DFT results

* GaCr(BO3)2 (R-3): r2SCAN meta-GGA E_f -2.43 eV atom⁻¹
* thorium(IV) selenide (Pnma, no. 62), hole transport: r2SCAN with spin–orbit coupling (remark: The undoped crystal's own electrons and holes change the coefficient by 10 μV/K or more up to 10¹⁸ per cm³ at 900 K, and the second set's often at heavier doping and lower temperature too. Those values hang on the gap, and on giving electrons and holes the same relaxation time. r2SCAN usually makes a gap too narrow. HSE06 gives these bands a gap of 1.03 eV) highest power factor normalised by the relaxation time at 300 K 9.2 ×10¹⁰ W/(m K² s), highest power factor normalised by the relaxation time at 600 K 27 ×10¹⁰ W/(m K² s), highest power factor normalised by the relaxation time at 900 K 45 ×10¹⁰ W/(m K² s)
* NbCoAl₂ (P4/mmm, no. 123): r2SCAN meta-GGA Nb 4d partial density of states at the Fermi level per eV per Nb atom 0.79, Co 3d partial density of states at the Fermi level per eV per Co atom 0.42, Al 3p partial density of states at the Fermi level per eV per Al atom 0.12
* AgCuCdSiTe₄(103) (I4̄, no. 82): r2SCAN meta-GGA γ_surf 0.34 J m⁻²
* YSc₄AlN₆ (Pmmm, no. 47): r2SCAN meta-GGA (remark: doubtful) conduction-band effective mass 0.29 m_0
* K2NaIn3Cl6 (C2/m): r2SCAN+rVV10 shifted to the HSE06 gap refractive index n for 589 nm light polarised at 19° to the c axis 1.99, real part of the refractive index for E ∥ b at 589 nm 2.05, refractive index n at 36° from [100] (λ = 589 nm) 2.08
* CoPt₄ (I4/mmm, no. 139), under biaxial strain of +1.6% in the (001) plane: r2SCAN-L (remark: doubtful) E_strain 6.523 meV/atom
* LuCu₆Ta₇O₂₂ (C2, no. 5): r2SCAN+U net magnetization 0.00 Bohr magnetons per atom
* LaCeN₂I (P2₁/m, no. 11): r2SCAN+rVV10 convex hull distance ΔE_hull 0.0 meV/atom, cohesion energy 5.73 eV atom⁻¹, ρ_calc 5.88 g cm⁻³, formation energy with SOC -1.799 eV atom⁻¹
* Cs₂Mn₃Se₄ (Ibam, no. 72), T = 300 K: r2SCAN+rVV10 lattice thermal conductivity along the a axis 1.7 W/m·K, LTC along the b-axis 1.5 W/m·K, κ_ph ∥ c 1.3 W/m·K
* 4H-SiC with an AlScO₃ overlayer: r2SCAN with hybrid band edges (remark: a learned potential made the glass; this method failed a lab check: barrier for electrons) conduction band offset of AlScO₃ with respect to 4H-SiC 1.08 eV
* Ca2Mg5Si8O22F2 (C2/m), (010) surface, ending in half a plane of O over Ca, from the bulk band edges: r2SCAN meta-GGA surface ionization potential 7.77 eV
* glassy (Ta₂O₅)₀.₅₃(Nb₂O₅)₀.₄₇: r2SCAN with HSE06's shift (remark: a learned potential made the glass) calculated Tauc optical gap 4.340 eV, refractive index n at λ = 633 nm 2.079
* ordered Mg₀.₅Hg₀.₅O (R3̄m, no. 166): r2SCAN+U V/N 13.3 Å3/atom
* zincblende Si₀.₅Ge₀.₅ (F4̄3m, no. 216), P_Ge-As_Si pair, atomically ordered alloy: HSE06 hybrid DFT (remark: As_Si–P_Ge(+2) can rearrange into a lower defect; As_Si–P_Ge can rearrange into a lower defect) total spin moment for q = +2 0 μ_B
* InAlO₃ (R3̄, no. 148), T = 600 K: r2SCAN meta-GGA lattice thermal conductivity along the a axis 5.9 W/m·K, LTC along the b-axis 5.9 W/m·K, κ_ph ∥ c 6.3 W/m·K